Computed values

According to PET-MAD-S 1.6 (machine-learned potential), Al<sub>4</sub>P<sub>2</sub>AsSb (Pmm2, No. 25) has a softest optical mode frequency at q = 0 (negative if unstable) of 74.02 cm-1. According to r²SCAN, CdZn<sub>5</sub>S<sub>6</sub> (R3m, No. 160) has a softest optical mode frequency at q = 0 (negative if unstable) of 34.60 cm-1, a mean κ<sub>lat</sub> (T = 300 K) of 12.49 W m⁻¹ K⁻¹, a 300 K lattice thermal conductivity (LTC) transverse to the c axis of 14.16 W m⁻¹ K⁻¹, a lattice thermal conductivity κ<sub>L</sub> along c at room temperature of 9.147 W m⁻¹ K⁻¹ and an average lattice thermal conductivity of the isotopically pure crystal at room temperature of 13.24 W m⁻¹ K⁻¹. According to PBEsol, In<sub>2</sub>S<sub>3</sub> (R-3c, No. 167) (-3% biaxial strain in the (11-20) plane, other dimensions held) has a softest optical mode frequency at q = 0 (negative if unstable) of 61.17 cm-1. According to r²SCAN, K<sub>2</sub>SrZn<sub>2</sub>S<sub>4</sub> (C2/m, No. 12) has a softest optical mode frequency at q = 0 (negative if unstable) of 57.82 cm-1.